When YTc2Si (Cmcm) (spin-orbit: if heavy) is calculated with anisotropic Eliashberg theory in r2SCAN, the anisotropic Eliashberg T_c (r2SCAN, with any spin-orbit correction) is 0.4 K.